Within r²SCAN, orthorhombic Lu5TiZn6 (Immm) (remark: another spin order may be lower) is found to have a total spin moment of 1.62 μB per formula unit.
Within GGA-PBEsol, tetragonal Ca3YS4 (I4/mmm) is found to have a total spin moment of 0.00 μB per formula unit.
Within r²SCAN, orthorhombic FeCoGe4 (Cmmm) is found to have a total spin moment of 1.00 μB per formula unit.
Within r²SCAN, tetragonal Zr3Se (P4/nmm) is found to have a total spin moment of 0.00 μB per formula unit.
Within r2SCAN+rVV10, monoclinic CsAlTi2O6 (C2/c) is found to have a total spin moment of 0.00 μB per formula unit.
Within r²SCAN, hexagonal RbCu4SeS3 (P-6m2) is found to have a total spin moment of 0.00 μB per formula unit.
KCoBr3 (P63/mmc) was studied in r2SCAN+rVV10, where its total spin moment equals 0.00 μB per formula unit.
Within r²SCAN, tetragonal radium azide (I422) is found to have a total spin moment of 0.00 μB per formula unit.
orthorhombic Y2Ni2In (Cmmm) was studied in r2SCAN+rVV10, where its total spin moment equals 0.00 μB per formula unit.
monoclinic LiMnPd14S16 (C2) was studied in r²SCAN, where its total spin moment equals 0.00 μB per formula unit.
Co5Si (P-3m1) was studied in r²SCAN, where its total spin moment equals 8.60 μB per formula unit.
Within r2SCAN+rVV10, rhombohedral AgCuF6 (R-3) is found to have a total spin moment of 4.0 μB per formula unit.
Within r²SCAN, triclinic NaSi3BO8 (P-1) is found to have a total spin moment of 0.00 μB per formula unit.
Within r²SCAN, rock-salt calcium oxide is found to have a total spin moment of 0.00 μB per formula unit.
Within r²SCAN, TiSn (P63/mmc) is found to have a total spin moment of 0.00 μB per formula unit.
Within r²SCAN, tetragonal Cu9Hg4Be3Ge4Te20 (I-4) is found to have a total spin moment of 0.00 μB per formula unit.
Within r2SCAN+rVV10, monoclinic Fe2Te3Se (Pm) is found to have a total spin moment of 0.00 μB per formula unit.
Within GGA-PBE, orthorhombic Lu7Pt2Sb2 (Imm2) is found to have a total spin moment of 0.00 μB per formula unit.
Within AM05+U, tetragonal CdGdPtGe2 (I-4m2) (remark: another spin order may be lower) is found to have a total spin moment of 7.06 μB per formula unit.
Within r2SCAN+D4, orthorhombic bismuth selenochloride (Pnma) is found to have a total spin moment of 0.00 μB per formula unit.
CsFeO2 (Fd-3m) was studied in GGA-PBEsol (remark: not the ground state), where its total spin moment equals 2.80 μB per formula unit.
SnZrReSe6 (P3m1) was studied in GGA-PBE (remark: another spin order may be lower), where its total spin moment equals 0.97 μB per formula unit.
Within r²SCAN, tetragonal Ni6Cu2Ga (P42/mnm) is found to have a total spin moment of 2.17 μB per formula unit.
cubic Ti3FeN (Pm-3m) was studied in GGA-PBEsol, where its total spin moment equals 1.86 μB per formula unit.